RhSn₂ [Cmce, No. 64] by r2SCAN => total magnetic moment per formula unit 0.00 μB
Co6PdPt [Pmma] by r2SCAN => net moment per formula unit 12.0 μB
In₄GeS₄ [Pa-3, No. 205] by r2SCAN => magnetic moment per formula unit 0.00 μB
La₂MgNi₁₆ [R3m, No. 160] by r2SCAN => magnetic moment per formula unit 6.94 μB
BiRh₃O₆ [C2/m, No. 12] by r2SCAN => total magnetic moment 0.00 μB per formula unit
SrNb₆O₁₆ [Amm2, No. 38] by r2SCAN => net moment per formula unit 0.00 μB
Ca3V10O25 [P1] by r2SCAN+U (remark: the magnetic order is undecided) => total spin moment per formula unit 6.00 μB
AgInI₂ [I4/mcm, No. 140] by HSE06 => net moment 0.00 μB/formula unit
SiO₂ [P6₃/mmc, No. 194] by r2SCAN+rVV10 => magnetic moment 0.00 μB/formula unit
Fe₄MnGa₅ [P4/mmm, No. 123] by v2-sregTM (remark: another spin order may be lower) => net moment per formula unit 4.36 μB
K₄MgZnSn₂ [Pmma, No. 51] by r2SCAN => total spin moment 0.00 μB/formula unit
Ba₂CaAl₃Si₃ [R32, No. 155] by r2SCAN => total spin moment 0.00 μB per formula unit
Ba3SrCo2O9 [P-3m1] by HSE06 (remark: another spin order may be lower) => magnetic moment 4.00 μB per formula unit
MnP-type IrSi by r2SCAN => magnetic moment 0.00 μB per formula unit
CoPd₃ [Cmmm, No. 65] by HSE06 (remark: another spin order may be lower) => net magnetic moment 3.16 μB/formula unit
elpasolite-type K₂NaGaF₆ by r2SCAN+rVV10 => magnetic moment 0.00 μB/formula unit